Computed values

Compound; Space group; Functional; Remark; Result
Rb2CrO4; Pnma, No. 62; DFT-r2SCAN; -; "elastic stiffness constant C11 54.5 GPa; elastic stiffness constant C12 19.0 GPa; elastic stiffness constant C13 18.5 GPa; elastic stiffness constant C22 44.8 GPa; elastic stiffness constant C23 16.4 GPa; elastic stiffness constant C33 46.8 GPa"
Ba2Pt6SnP; C2/m, No. 12; DFT-r2SCAN; -; elastic stiffness constant C46 -12.0 GPa
BaCu3O4; Cmmm; DFT-r2SCAN; -; "elastic stiffness constant C11 288 GPa; elastic stiffness constant C12 111 GPa; elastic stiffness constant C13 34.4 GPa; elastic stiffness constant C22 289 GPa; elastic stiffness constant C23 35.4 GPa; elastic stiffness constant C33 70.1 GPa"
C6H8CuIN2; P21/c, No. 14; r2SCAN+rVV10; elastically unstable; "elastic stiffness constant C44 0.5 GPa; elastic stiffness constant C55 4.7 GPa; elastic stiffness constant C66 1.5 GPa; elastic stiffness constant C15 -0.7 GPa; elastic stiffness constant C25 -3.5 GPa; elastic stiffness constant C35 4.0 GPa"
Cu2Ag3Zn4; C2/m, No. 12; DFT-r2SCAN; -; "elastic stiffness constant C44 71.1 GPa; elastic stiffness constant C55 50.1 GPa; elastic stiffness constant C66 73.9 GPa; elastic stiffness constant C15 -31.7 GPa; elastic stiffness constant C25 -0.3 GPa; elastic stiffness constant C35 26.3 GPa"
BiMnIn2Se6; C2/c; r2SCAN+rVV10; -; elastic stiffness constant C46 4.2 GPa
Mg14NiMnO16; Pmmm, No. 47; r2SCAN+U; -; "elastic stiffness constant C11 309 GPa; elastic stiffness constant C12 98.3 GPa; elastic stiffness constant C13 99.7 GPa; elastic stiffness constant C22 309 GPa; elastic stiffness constant C23 98.6 GPa; elastic stiffness constant C33 308 GPa"
Al2SeS2; C2/m, No. 12; r2SCAN+rVV10; -; elastic stiffness constant C46 -1.9 GPa
CaAsP; C2; DFT-r2SCAN; -; "elastic stiffness constant C44 35.8 GPa; elastic stiffness constant C55 33.7 GPa; elastic stiffness constant C66 34.7 GPa; elastic stiffness constant C15 0.1 GPa; elastic stiffness constant C25 -7.8 GPa; elastic stiffness constant C35 -11.9 GPa"
Y4CI5; C2/m, No. 12; r2SCAN+rVV10; -; elastic stiffness constant C46 -1.0 GPa
Hf3Zr3RhSb2; P-62m, No. 189; DFT-r2SCAN; -; "elastic stiffness constant C11 223 GPa; elastic stiffness constant C12 92.1 GPa; elastic stiffness constant C13 84.6 GPa; elastic stiffness constant C33 195 GPa; elastic stiffness constant C44 87.5 GPa"
Cr3NbS8; R-3m, No. 166; DFT-r2SCAN; -; "elastic stiffness constant C11 83.9 GPa; elastic stiffness constant C12 40.7 GPa; elastic stiffness constant C13 28.2 GPa; elastic stiffness constant C33 98.1 GPa; elastic stiffness constant C44 24.9 GPa; elastic stiffness constant C14 2.3 GPa"